1. SrPtSi (P2$_{1}$3, #198): HSE06 + SOC intrinsic Seebeck coefficient at 300 K with DOS scattering -2 uV/K, intrinsic Seebeck coefficient at 600 K with DOS scattering -1 uV/K, intrinsic Seebeck coefficient at 900 K with DOS scattering 0 uV/K
2. Al2SbP (I-42d): HSE06 + SOC intrinsic Seebeck coefficient at 900 K with DOS scattering -576 uV/K
3. Ge$_{3}$As$_{2}$Te$_{6}$ (R3m, #160): r2SCAN + SOC (remark: The undoped crystal's own electrons and holes change the coefficient by 10 μV/K or more up to 10²⁰ per cm³ at 300 K, up to 10²⁰ at 600 K and up to 10²⁰ at 900 K, and the second set's often at heavier doping and lower temperature too. Those values hang on the overlap, and on giving electrons and holes the same relaxation time. r2SCAN can close a real gap. HSE06 gives these bands no gap) intrinsic Seebeck coefficient at 600 K with DOS scattering 24 uV/K, intrinsic Seebeck coefficient at 900 K with DOS scattering 27 uV/K
4. DyCuSn (P63/mmc): r2SCAN + SOC (remark: The undoped crystal's own electrons and holes change the coefficient by 10 μV/K or more up to 10²¹ per cm³ at 300 K, up to 10²¹ at 600 K and up to 10²¹ at 900 K, and the second set's often at heavier doping and lower temperature too. Those values, of which some even have their sign reversed, hang on the overlap, and on giving electrons and holes the same relaxation time. r2SCAN can close a real gap. In the DFT code and without spin-orbit coupling, HSE06 gives these bands no gap) intrinsic Seebeck coefficient at 300 K with DOS scattering 8 uV/K, intrinsic Seebeck coefficient at 600 K with DOS scattering 13 uV/K, intrinsic Seebeck coefficient at 900 K with DOS scattering 15 uV/K
5. NaLi$_{3}$Si$_{6}$ (Pnma, #62): r2SCAN + SOC (remark: The undoped crystal's own electrons and holes change the coefficient by 10 μV/K or more up to 10¹⁸ per cm³ at 300 K, up to 10¹⁹ at 600 K and up to 10²⁰ at 900 K, and the second set's often at heavier doping and lower temperature too. Those values hang on the gap, and on giving electrons and holes the same relaxation time. r2SCAN usually makes a gap too narrow. HSE06 gives these bands a gap of 0.47 eV) intrinsic Seebeck coefficient at 300 K with DOS scattering 386 uV/K, intrinsic Seebeck coefficient at 600 K with DOS scattering 217 uV/K, intrinsic Seebeck coefficient at 900 K with DOS scattering 158 uV/K
6. SnSe5 (C2/m): r2SCAN + SOC (remark: The undoped crystal's own electrons and holes change the coefficient by 10 μV/K or more up to 10¹⁸ per cm³ at 600 K and up to 10¹⁹ at 900 K, and the second set's often at heavier doping and lower temperature too. Those values, of which some even have their sign reversed, hang on the gap, and on giving electrons and holes the same relaxation time. r2SCAN usually makes a gap too narrow. HSE06 gives these bands a gap of 0.76 eV) intrinsic Seebeck coefficient at 300 K with DOS scattering -740 uV/K, intrinsic Seebeck coefficient at 600 K with DOS scattering -415 uV/K, intrinsic Seebeck coefficient at 900 K with DOS scattering -298 uV/K
7. Ag3SiP7 (P21/m): HSE06 + SOC intrinsic Seebeck coefficient at 600 K with DOS scattering -317 uV/K, intrinsic Seebeck coefficient at 900 K with DOS scattering -165 uV/K
8. Bi$_{2}$GeS$_{4}$ (R$\bar{3}$m, #166): r2SCAN + SOC (remark: The undoped crystal's own electrons and holes change the coefficient by 10 μV/K or more up to 10¹⁸ per cm³ at 600 K and up to 10¹⁹ at 900 K, and the second set's often at heavier doping and lower temperature too. Those values hang on the gap, and on giving electrons and holes the same relaxation time. r2SCAN usually makes a gap too narrow. HSE06 gives these bands a gap of 0.73 eV) intrinsic Seebeck coefficient at 300 K with DOS scattering -738 uV/K, intrinsic Seebeck coefficient at 600 K with DOS scattering -382 uV/K, intrinsic Seebeck coefficient at 900 K with DOS scattering -259 uV/K
9. WC-type NbN (P-6m2): r2SCAN + SOC (remark: The undoped crystal's own electrons and holes change the coefficient by 10 μV/K or more up to 10²⁰ per cm³ at 300 K, up to 10²¹ at 600 K and up to 10²¹ at 900 K, and the second set's often at heavier doping and lower temperature too. Those values hang on the overlap, and on giving electrons and holes the same relaxation time. r2SCAN can close a real gap. HSE06 gives these bands no gap) intrinsic Seebeck coefficient at 300 K with DOS scattering 5 uV/K, intrinsic Seebeck coefficient at 600 K with DOS scattering -2 uV/K, intrinsic Seebeck coefficient at 900 K with DOS scattering -12 uV/K
10. SrSnS$_{2}$ (P2$_{1}$/c, #14): HSE06 + SOC intrinsic Seebeck coefficient at 900 K with DOS scattering 399 uV/K